First-principles data

## Ca5 Ga2 Mg1 [I4/mcm]
r2SCAN results
resistivity times mean free path along worst axis: 23.0 ×10⁻¹⁶ Ω m²
spin polarisation of current: 3 %

## Sc8Te4Se3S [R-3m]
r2SCAN results
resistivity times mean free path along worst axis: 91.0 ×10⁻¹⁶ Ω m²

## Fe1 Ga3 Sc2 [P-1]
r2SCAN results
resistivity times mean free path along worst axis: 45.5 ×10⁻¹⁶ Ω m²

## Te3 Tl5 [I4/mcm]
r²SCAN+rVV10 results
resistivity times mean free path along worst axis: 58.7 ×10⁻¹⁶ Ω m²

## Ca4 Ga2 In5 [P2/m]
r2SCAN results
resistivity times mean free path along worst axis: 25.3 ×10⁻¹⁶ Ω m²

## Li1 O8 Ta4 [Cm]
r2SCAN results
resistivity times mean free path along worst axis: 202 ×10⁻¹⁶ Ω m²

## C2 Nb4 P1 Sn1 [P-6m2]
r2SCAN results
resistivity times mean free path along worst axis: 22.7 ×10⁻¹⁶ Ω m²

## As4 Se1 Y5 [Immm]
r2SCAN results
resistivity times mean free path along worst axis: 42.6 ×10⁻¹⁶ Ω m²